First-principles data

compound & space group & method & result \\
\hline
Pd3Zn8 & C2/m & HSE06 & unit cell volume (Z = 2) 314.9 Å³ \\
SnGeSiS6 & P2_1/c & r2SCAN+rVV10 & unit cell volume (Z = 4) 843.8 Å³ \\
defect chalcopyrite cadmium gallium sulfide & - & r2SCAN & unit cell volume 319.9 Å³; number of formula units Z 2 \\
dolomite calcium magnesium dicarbonate & R-3 & AM05 & unit cell volume (hexagonal axes) 323.4 Å³; number of formula units Z 3 \\
Ca2LaSbO6 & P21/c & MACE-MPA-0 (machine-learned potential) & unit cell volume (Z = 2) 287.8 Å³ \\
Sr4Au6AlGa & Fmm2 & PBEsol & unit cell volume (48 atoms) 1176 Å³ \\
YPd9Sn2 & P4/mmm & r2SCAN & unit cell volume (12 atoms) 196.9 Å³ \\
Sr3Zn6Al3SiGe2 & C2 & PBEsol & unit cell volume (Z = 2) 583.9 Å³ \\
Zr3Sc3Ru2Au4 & I4/mmm & HSE06 & unit cell volume 448.9 Å³; number of formula units Z 2; volume per atom 18.71 Å³ \\
Cs7Li4TlTa4O16 & P1 & r2SCANh & unit cell volume 648.3 Å³; number of formula units Z 1 \\
Y7Co6Sn23 & P-3m1 & r2SCAN & unit cell volume (36 atoms) 800.3 Å³; volume per atom 22.23 Å³ \\
Y3BiSe6 & Cmc2_1 & r2SCAN+rVV10 & unit cell volume 1085 Å³; number of atoms in the cell 40; volume per atom 27.12 Å³ \\